DFT (r2SCAN) predicts that PdSb2O6 (P42/mnm, No. 136) (at 300 kelvin) has a median free path (heat carriers) of 69 nm, a median speed (heat carriers) of 3.2 km/s and a median lifetime (heat carriers) of 20 ps.

HSE06+D3 gives C4H6O2Se2 (P-1, No. 2) (constrained to the C4H6O2S2 lattice) (remark: doubtful) a hole mass (harmonic mean over directions) of 2.705 m_e.

r2SCAN+rVV10 with HSE06 band edges gives a v(Cs) center in CsGaSe3 (P21/c, No. 14) (Δμ at the growth limit of lowest defect ΔH_f) (remark: further charges may be stable) a formation energy with Fermi level at valence band top (charge 0) of 0.96 eV and a formation energy with Fermi level at valence band top (charge -1) of 1.61 eV.

DFT (r2SCAN) gives Zr3NiIr2Ga2Al (Amm2) an elastic constant (C11) of 192 GPa, an elastic constant (C12) of 151 GPa, an elastic constant (C13) of 151 GPa, an elastic constant (C22) of 264 GPa, an elastic constant (C23) of 99.1 GPa and an elastic constant (C33) of 263 GPa.